Task: estimate the r2SCAN meta-GGA result for K₂Cd(O₂)(SeO₄)₂ [P-1, no. 2].
Answer: effective electron mass at 7° to the ab-plane normal 29 m_e and me* (11° from [100]) 49 m_e

Task: estimate the HSE06 hybrid DFT result for 6H-perovskite Ba₃YRu₂O₉.
Answer: optical permittivity ε_opt 5.55, optical refractive index 2.36, birefringence 0.500, R (below Eg) 0.163 and αel 31.5 Å³ per formula unit

Q: What does r2SCAN meta-GGA give for Na₂Cu₂ThSe₄ [C2/m, no. 12]?
A: The electric field gradient Vzz at Na is 0.46 ×10²¹ V/m², the η of the EFG at Na is 0.19, the Na quadrupolar coupling constant CQ (absolute value) is 1.15 MHz, the highest NQR transition frequency for Na is 0.576 MHz, the electric field gradient Vzz at Cu is 1.56 ×10²¹ V/m² and the η of the EFG at Cu is 0.30.

Q: What does r2SCAN+D4 give for InPSSe3 [P1]?
A: The average electronic part of the relative permittivity is 6.008 and the long-wavelength index of refraction (isotropic average) is 2.451.

Q: What does r2SCAN meta-GGA give for TaRu₅ [P-62m, no. 189]?
A: The volume-normalised absorption cross-section of a small spherical particle in water over 400–700 nm is 8.1 μm²/μm³ and the volume-normalised absorption cross-section of a small spherical particle in water over 700–1350 nm is 2.2 μm²/μm³.

Task: estimate the r2SCAN meta-GGA result for Mo₂MnB₂ [P4/mbm, no. 127].
Answer: G-modulus 191 GPa and elastic modulus 466 GPa

Task: estimate the r2SCAN meta-GGA result for Ca₃AgO [Pm-3m, no. 221] (remark: metallic, and in good metals electrons carry most of the heat).
Answer: B/G ratio 1.85, longitudinal wave speed cL 4.99 km/s, shear sound velocity 2.79 km/s, average sound speed v_avg 3.11 km/s, T_Debye 329 K and κph,min 0.74 W/mK

Task: estimate the r2SCAN+rVV10 result for Na2TlNbBr8 [P-1].
Answer: electric field gradient Vzz at Nb 3.36 ×10²¹ V/m², η of the EFG at Nb 0.19, Nb quadrupolar coupling constant CQ (absolute value) 26.0 MHz and highest NQR transition frequency for Nb 4.32 MHz